First-principles data

formula & functional & remark & κ$_{AF}$(300 K) [W/(m K)] & thermal diffusivity κ/(ρc) at 300 K [mm²/s] \\
\hline
Te-Ge-Se-S glass (27 at.% Ge, 27 at.% Se and 10 at.% S, balance Te) & r2SCAN+rVV10 & a learned potential made the glass; this method failed its lab check; its conductivities tend to be low & 0.135 & 0.111 \\